{"formula": "Ga2SnTe", "sg": "I-42d", "xc": "DFT (LDA)", "cell volume [Å³]": 466.0, "number of atoms in the cell": 16}
{"formula": "CaCdGa3", "sg": "I-4m2", "xc": "DFT (LDA)", "unit cell volume [Å³]": 198.3, "number of atoms in the cell": 10}
{"formula": "Ru2PdAl2", "sg": "Fmm2", "xc": "PET-OMat-S (machine-learned potential)", "unit cell volume [Å³]": 279.9, "number of atoms in the cell": 20}
{"formula": "Cs2PdS2", "sg": "Immm", "xc": "r2SCAN+SOC", "unit cell volume (10 atoms) [Å³]": 293.5, "volume per atom [Å³]": 29.35}
{"formula": "Ta5W3", "sg": "P4/mmm", "xc": "rMS-RPBEl", "unit-cell volume [Å³]": 135.5, "number of atoms in the cell": 8}
{"formula": "CsDyZnS3", "sg": "Cmcm", "xc": "r2SCAN+rVV10", "unit cell volume [Å³]": 638.4, "number of formula units Z": 4}
{"formula": "LaAgSb2", "sg": "P4/nmm", "xc": "DFT-PBEsol", "cell volume [Å³]": 204.1, "number of atoms in the cell": 8}
{"formula": "Sr3HfTiO7", "sg": "I4mm", "xc": "DFT-r2SCAN", "unit-cell volume (Z = 2) [Å³]": 332.2}
{"formula": "V2FeCu5", "sg": "P-4m2", "xc": "MACE-MPA-0 (machine-learned potential)", "unit cell volume [Å³]": 97.50, "number of formula units Z": 1}
{"formula": "Ni4Ag", "sg": "R-3m", "xc": "EAM (force field)", "unit-cell volume (hexagonal axes) [Å³]": 186.5, "number of atoms in the cell": 15}
{"formula": "In2Ge2S3", "sg": "R3m", "xc": "r2SCAN+rVV10", "unit-cell volume (hexagonal axes, 21 atoms) [Å³]": 497.5}
{"formula": "Co2CrGa", "sg": "Fm-3m", "xc": "DFT-r2SCAN", "volume of the conventional unit cell (Z = 4) [Å³]": 182.6}
{"formula": "Ca3STe2", "sg": "P-3m1", "xc": "DFT (LDA)", "volume of the conventional unit cell [Å³]": 163.4, "number of atoms in the cell": 6}
{"formula": "Y2InN3", "sg": "P-3m1", "xc": "optB88-vdW", "cell volume V [Å³]": 85.32, "number of formula units Z": 1, "volume per atom [Å³]": 14.22}
{"formula": "Pd4Co5Ni", "sg": "P-6m2", "xc": "MACE-MPA-0 (machine-learned potential)", "unit cell volume [Å³]": 129.1, "number of atoms in the cell": 10}
{"formula": "Cd2Zn8S8TeSe", "sg": "Pm", "xc": "Stillinger-Weber (force field)", "volume of the unit cell [Å³]": 439.6, "number of formula units Z": 1}